As2Se5 [Cc, monoclinic] / at 0 K, r2SCAN+rVV10 / largest clamped Pockels coefficient r: 7.09 pm/V / largest clamped n³r: 167.1 pm/V / clamped n³r over the permittivity along the field in the best direction: 16.38 pm/V
Sn2LaCaSiP3S12 [P1, triclinic] / at 0 K, r2SCAN / largest clamped Pockels coefficient r: 12.99 pm/V / largest clamped n³r: 215.5 pm/V / largest clamped n³r over the permittivity along the field: 10.27 pm/V